Q: What does r²SCAN+rVV10 give for tetragonal CdCu4S8Sn2Zn in #111?
A: The conventional cell volume (16 atoms) is 323.8 Å³.